Simulation summary

SCAN run on trigonal tellurium finished: volume of the conventional unit cell = 101.1 Å³, number of atoms in the cell = 3, volume per atom = 33.69 Å³
SevenNet-l3i5 (machine-learned potential) run on Ba2ZrPbO6 (C2/m) finished: conventional cell volume (Z = 2) = 317.1 Å³
PET-OMat-S+D3(BJ) (machine-learned potential) run on orthorhombic Mg2CdZnTe4 (Pmm2) finished: cell volume V = 257.4 Å³, number of formula units Z = 1
DFT (LDA) run on tetragonal MgMnRu4Ga2 (P4/mmm) finished: volume of the conventional unit cell (Z = 1) = 104.5 Å³, volume per atom = 13.06 Å³
DFT (r2SCAN) run on tetragonal Pd (palladium) (I4/mmm) finished: cell volume V (2 atoms) = 30.33 Å³
DFT-PBE run on hexagonal Na2AgSbO4 (P-6m2) finished: conventional cell volume = 124.4 Å³, number of atoms in the cell = 8, volume per atom = 15.55 Å³
DFT (r2SCAN) run on monoclinic MgCd3OTe3 (Pm) finished: unit-cell volume = 230.5 Å³, number of formula units Z = 1
DFT (r2SCAN) run on SrAg2Al10 (Fmmm) finished: conventional cell volume (52 atoms) = 944.3 Å³